formula  symmetry  case  theory  result  experiment
trigonal Rb2PbF6 (rubidium hexafluoroplumbate)  P-3m1  -  r²SCAN+rVV10  change of the mean refractive index with pressure 12.35 10⁻³ per GPa; largest stress-optic coefficient 2.28 per TPa; largest acousto-optic figure of merit for longitudinal sound 5.60 10⁻¹⁵ s³/kg; largest Brillouin figure n⁷p²/ρv 73.2 10⁻⁹ m² s/kg  -
Hf7O10F8  Pc  -  a learned potential, on a structure that the potential relaxed and DFT didn't  volume by a learned potential, on a structure that it relaxed and DFT didn't 12.15 Å³ per atom; formation energy by a learned potential, on a structure that it relaxed and DFT didn't -3.927 eV per atom; energy above rivals by a learned potential, on a structure that it relaxed and DFT didn't 37 meV per atom  -
wurtzite gallium nitride  -  at 4 GPa  GGA-PBEsol  lowest optical phonon at the zone centre (negative if imaginary) 136.2 cm⁻¹; mean lattice thermal conductivity at 300 K 251.2 W/(m K); lattice thermal conductivity across the c axis at 300 K 254.6 W/(m K); lattice thermal conductivity along the c axis at 300 K 244.4 W/(m K); mean lattice thermal conductivity at 300 K with a single isotope of each element 339.1 W/(m K)  GaN (P63mc): thermal conductivity = 2 W/(cm K), or 200 W/(m K) (single crystal, 1e+18 carriers per cm³, in the basal plane, 298 K, n-type, laser flash), thermal conductivity = 2 W/(cm K), or 200 W/(m K) (single crystal, 1e+18 carriers per cm³, along c, 298 K, n-type, laser flash); GaN (P63mc) at ambient pressure: thermal conductivity = 2 W/(cm K) (300 K)
tetragonal Hf4CN2  I4/mmm  -  GGA-PBEsol  lowest optical phonon at the zone centre (negative if imaginary) 128.7 cm⁻¹  -